r2SCAN run on Ac2BeO4 [P21/c] finished: unit cell volume = 384.4 Å³, number of formula units Z = 4, volume per atom = 13.73 Å³
r2SCAN run on ZrSe [P4/nmm] finished: unit-cell volume = 83.45 Å³, number of atoms in the cell = 4
r2SCAN run on ZrPtSi [Pnma] finished: cell volume V = 196.3 Å³, number of atoms in the cell = 12
LDA run on TiGaBr6 [R-3] finished: unit cell volume (hexagonal axes) = 593.7 Å³, number of formula units Z = 3